DFT results

W2Si3Ge (Amm2), +1.2% uniaxial strain along [100]; DFT (r2SCAN); distance from Ge to its farthest first-shell neighbor: 2.685 Å; mean lateral strain ε_lat: -0.156 %